{"compound": "intermetallic Ba2Cu2In", "space_group": "Immm, no. 71", "method": "GGA-PBEsol", "formation energy [eV per atom]": -0.14}
{"compound": "ordered Ta0.5Nb0.5CoSi", "space_group": "P-4m2, no. 115", "method": "r²SCAN", "highest zone-centre vibration of the computed cell [cm⁻¹]": 383.7, "energy of mixing from NbCoSi and TaCoSi in the F-43m structure [meV/atom]": -0.207}
{"compound": "ordered In1.75Ga0.25O3", "space_group": "C2/c, no. 15", "system": "hole self-trapping", "method": "r²SCAN", "trapping energy [eV]": 0.38, "level above valence band [eV]": 1.17, "distortion energy [eV]": 0.79, "hopping barrier [eV]": 0.23}
{"compound": "intermetallic CaZn5", "space_group": "P6/mmm, no. 191", "method": "r²SCAN", "resistivity times mean free path along worst axis [×10⁻¹⁶ Ω m²]": 12.9}